Calculated properties

We ran DFT-HSE06 on Ce₃Y₂ThN₆ (C2/m, monoclinic) and found that its computed band gap Eg is 0.00 eV.
We ran r2SCAN+rVV10 on Cs₂FeTiS₄ (Fddd, orthorhombic) and found that its VBM-referenced center of mass of the occupied S 3p partial DOS is -2.70 eV.
We ran DFT-r2SCAN on Zn₄Ta₂O₉ (Pbcn, orthorhombic) and found that its mean Zn Bader volume is 8.8 Å3, its mean Ta Bader volume is 9.4 Å3 and its mean O Bader volume is 12.3 Å3.
We ran DFT-r2SCAN on Rb₃K(O₂)₄ (I4̄2m, tetragonal) and found that its ab-plane hole mass is 13 m0 and its hole effective mass along [001] is 46 m0.
When Ca on Zr's site next to La on Zr's site in monoclinic ZrO2 (P21/c) is calculated with PBE0 (remark: the host may rearrange around Ca_Zr–La_Zr(-1)), the transition level (3−/1−) above Ev is 2.12 eV.
When HgZn₃S₂Se₂ (Pm, monoclinic) (uniaxially strained by +3% along [100]) is calculated with DFT-HSE06, the lowest Γ-point phonon frequency excluding acoustic modes (imaginary reported as negative) is 36.31 cm-1.
We ran DFT-r2SCAN on Nb2PtPd (I4/mmm) and found that its enthalpy of formation is -0.52 eV/atom.
When Cs₃LiPu₂Cl₉ (P3̄m1, trigonal) is calculated with r2SCAN+U, the magnitude of the spin contribution to the plutonium magnetic moment in the presence of SOC is 4.91 μB and the total spin moment M_spin with spin–orbit coupling (SOC) is 10.72 μB per formula unit.
We ran DFT-HSE06 on Sr₂Mn(CO₃)F₅ (P2₁/c, monoclinic) and found that its maximum absolute site-projected moment within Mn spheres is 3.33 μB.
When Tl₂BrF₃ (C2/m, monoclinic) is calculated with r2SCAN+rVV10, the number of 6s electrons per thallium atom in filled states is 1.3, the VBM-referenced center of mass of the occupied Tl 6s partial DOS is -3.07 eV, the number of 6p electrons per thallium atom in filled states is 0.6, the VBM-referenced center of mass of the occupied Tl 6p partial DOS is -3.04 eV, the number of 4p electrons per bromine atom in filled states is 5.2 and the VBM-referenced center of mass of the occupied Br 4p partial DOS is -1.26 eV.
When SrGeIrO₆ (P3̄1c, trigonal) is calculated with r2SCAN and HSE06, the electronic dielectric constant is 4.93, the ionic contribution to the dielectric constant is 8.89, the refractive index is 2.22, the birefringence is 0.520, the below-gap reflectance is 0.144 and the high-frequency polarizability α∞ is 16.4 Å³ per formula unit.
When Al on Ti's site in HfTiO4 (P2/c) is calculated with r2SCAN with HSE06 band edges, the zero-phonon line for electron capture in charge state 0 is 3.85 eV, the Franck-Condon shift dFC for capture of an electron by a center of charge 0 is 1.04 eV, the mean phonon energy of the q → q − 1 electron-capture transition with q = 0 is 55 meV, the Huang–Rhys factor (lower bound) for electron capture in the 0 charge state is 18.9 and the Eem (radiative e⁻ capture, initial charge 0) is 2.81 eV.
We ran r2SCAN+U on BaScPuO₆ (P3̄1c, trigonal) and found that its average Ba Bader charge is 1.70 e, its average Sc Bader charge is 2.08 e, its average Pu Bader charge is 2.74 e and its average O Bader charge is -1.09 e.
When Rb2(N3)I (P4/mbm) is calculated with r2SCAN+rVV10 shifted to the HSE06 gap, the photon energy hν at the 1 per micron onset of direct absorption is 5.62 eV, the computed absorption onset energy minus bandgap is 0.31 eV, the photon energy hν at the 10 per micron onset of direct absorption is 5.88 eV, the direct absorption coefficient at 589 nm is 0.00 per μm and the maximum theoretical PV efficiency for a 0.5-micrometer-thick absorber (direct absorption only) is 0.0 %.
When MgPd₆Ga (Cmmm, orthorhombic) is calculated with DFT-r2SCAN, the magnitude of e²qQ/h at the Ga site is 21.0 MHz and the highest NQR transition frequency for Ga is 10.6 MHz.
We ran HSE06 + spin-orbit coupling on electrons in SrAl2H2 (P-3m1) and found that its maximum PF/τ at 300 K is 5.6 ×10¹⁰ W/(m K² s), its maximum PF/τ at 600 K is 20 ×10¹⁰ W/(m K² s) and its maximum PF/τ at 900 K is 39 ×10¹⁰ W/(m K² s).
When In vacancy in InAl2Sb3 (Cc) is calculated with r2SCAN+rVV10 with HSE06 band edges, the number of unpaired electrons per defect of charge +1 is 0.00, the number of unpaired electrons per defect of charge -1 is 0.00, the number of unpaired electrons per defect of charge -2 is 1 and the number of unpaired electrons per defect of charge -3 is 0.00.
We ran DFT-HSE06 on Na₂CdPb (F4̄3m, cubic) and found that its computed band gap Eg is 0.00 eV.
When EuMn₄Al₈ (I4/mmm, tetragonal) is calculated with DFT-r2SCAN, the fractional change in magnetic moment per fractional change in volume is 0.82 and the bulk modulus of elasticity is 87.2 GPa.
We ran r2SCAN + spin-orbit coupling on Cu2MnInS4 (I-42m) and found that its magnetic anisotropy constant K is -0.10 MJ/m³, its E_MAE is -0.10 meV per magnetic atom and its spin magnetization μ₀M is 0.29 T.
We ran DFT-r2SCAN on NH₄Sb₄F₁₃ (I4̄, tetragonal) and found that its ab-plane effective electron mass is 2.3 m0 and its electron effective mass me* along the c direction is 1.5 m0.
When electron carriers in Bi₂TeO₆ (Cmce, orthorhombic) is calculated with HSE06 + spin-orbit coupling, the Seebeck coefficient S at T = 300 K and doping concentration 1e+18 cm⁻³ is -386 μV K⁻¹, the Seebeck coefficient S at T = 300 K and doping concentration 1e+19 cm⁻³ is -197 μV K⁻¹ and the Seebeck coefficient S at T = 300 K and doping concentration 1e+20 cm⁻³ is -61 μV K⁻¹.
When Sr₃TaAs₃O (Pnma, orthorhombic) is calculated with r2SCAN+rVV10, the me* is 0.78 m0.
We ran DFT-r2SCAN on Fe4Co3 (I4/mmm) and found that its ε′(633 nm) is -2.1 and its imaginary permittivity ε″ at 633 nm is 17.